Within PBEsol, In4Al3Sb2As5 (R3m) is found to have a cell volume per atom of 27.7 Å3/atom. Ti2Rh5Si (Pbam) was studied in r²SCAN, where its cell volume per atom equals 13.7 Å3/atom. Within PET-OMat-S (machine-learned potential), BaFeS2O8 (P-3m1) (-1.5% [0001] uniaxial strain) is found to have a cell volume per atom of 15.0 Å3/atom. Within r²SCAN, Sc4ZnGaAl2 (R-3m) is found to have a cell volume per atom of 18.9 Å3/atom. Within PBEsol, TiPtSi (P-62m) is found to have a cell volume per atom of 14.6 Å3/atom. Tl2ThTe3 (P2_1/m) was studied in r²SCAN+rVV10, where its cell volume per atom equals 37.3 Å3/atom. PdNb2Te6 (C2/m) was studied in optB88-vdW, where its cell volume per atom equals 28.9 Å3/atom. Within r²SCAN, AuBS2 (I-42d) is found to have a cell volume per atom of 16.0 Å3/atom. FrAtCl4 (C2/c) was studied in r²SCAN+rVV10, where its cell volume per atom equals 34.4 Å3/atom. Within r²SCAN+rVV10, Pb2InGaTe5 (I4/mmm) is found to have a cell volume per atom of 36.5 Å3/atom. Ruddlesden-Popper distrontium stannate (I4/mmm) was studied in MACE-MPA-0+D3(BJ) (machine-learned potential), where its cell volume per atom equals 15.0 Å3/atom. Pd3AuB (C2/m) was studied in r²SCAN, where its cell volume per atom equals 14.3 Å3/atom.